Computed values

Formula, Space group, Theory, Result
Mg2ScTaO6, R3, HSE, "unit-cell volume (hexagonal axes, Z = 3) 328.5 Å³"
Rb2NaInI6, "Fm-3m, cubic", r2SCAN+rVV10, conventional cell volume 1684 Å³; number of formula units Z 4; volume per atom 42.11 Å³
Cu2MgIn2S5, "C2, monoclinic", HSE, volume of the unit cell 436.4 Å³; number of formula units Z 2
ZrPt7, Fm-3m, GFN1-xTB (tight binding), unit-cell volume 582.0 Å³; number of atoms in the cell 32
Ba3NiO4, "R-3c, rhombohedral", r²SCAN, volume of the conventional unit cell (hexagonal axes) 883.9 Å³; number of formula units Z 6; volume per atom 18.41 Å³
Ca3C2O5(SO4)2, "P2, monoclinic", r²SCAN, volume of the conventional unit cell (20 atoms) 267.2 Å³; volume per atom 13.36 Å³
Sn2HgZnS4, "Cm, monoclinic", r²SCAN, cell volume 393.9 Å³; number of atoms in the cell 16
Al4NAs3, "Amm2, orthorhombic", HSE, volume of the conventional unit cell (Z = 2) 306.5 Å³
Na3ScCl6, "P21/c, monoclinic", r2SCAN+rVV10, unit cell volume 457.4 Å³; number of atoms in the cell 20
C12H16CdN2O8, "C2/m, monoclinic", r2SCAN+D3(BJ), unit cell volume (Z = 2) 734.0 Å³
Rb2MgIBr3, C2/m, PET-OMAD-S (machine-learned potential), cell volume V 511.9 Å³; number of formula units Z 2
MgNi18Pt33Ag8, P-3m1, r²SCAN, unit-cell volume 864.0 Å³; number of atoms in the cell 60; volume per atom 14.40 Å³
Ge5C3, "P-43m, cubic", revPBE, cell volume V 120.2 Å³; number of atoms in the cell 8
TlCl, "F-43m, cubic", CHGNet 0.3.0 (machine-learned potential), cell volume V 374.6 Å³; number of formula units Z 4; volume per atom 46.83 Å³
Si3C, "P21/m, monoclinic", PET-OMAD-S (machine-learned potential), volume of the conventional unit cell 121.0 Å³; number of formula units Z 2; volume per atom 15.12 Å³
Ge8SSe4Te3, Pm, rev-vdW-DF2, volume of the unit cell 400.3 Å³; number of atoms in the cell 16; volume per atom 25.02 Å³
CuZrP2, "P4/nmm, tetragonal", MS-B86bl, volume of the conventional unit cell (8 atoms) 120.0 Å³
WHfO4, Pmmm, r²SCAN, volume of the unit cell 142.8 Å³; number of atoms in the cell 12
In7P2AsSb4, "R3m, rhombohedral", GGA-PBEsol, cell volume V (hexagonal axes) 1300 Å³; number of atoms in the cell 42
LaMnAlO4, Pnma, r2SCAN+U, cell volume V 393.4 Å³; number of atoms in the cell 28
MnNi6Zn, "P4/mmm, tetragonal", GGA-PBEsol, unit cell volume (8 atoms) 86.43 Å³
In2SeS, "P-6m2, hexagonal", PBE+D3(BJ), cell volume (8 atoms) 221.2 Å³
Rb2S3, "Cmc21, orthorhombic", SevenNet-l3i5+D3(BJ) (machine-learned potential), unit cell volume 588.0 Å³; number of atoms in the cell 20
MgZnIn4S8, "F-43m, cubic", PBEsol+D3(BJ), conventional cell volume 1178 Å³; number of formula units Z 4; volume per atom 21.03 Å³